compound; symmetry; theory; unit-cell volume (hexagonal axes, 24 atoms) [Å³]
GdAlH6; R-3m; PBEsol; 200.4